Simulation summary

Stillinger-Weber (force field) run on ordered HgSe₀.₇₅Te₀.₂₅ [No. 160], -2.4% biaxial strain in the (11-20) plane (remark: without LO-TO splitting) finished: top optical phonon = 217 cm⁻¹
r2SCAN run on amorphous Hf51Si49 oxynitride with 20% N (remark: a learned potential made the glass) finished: static dielectric constant = 11.813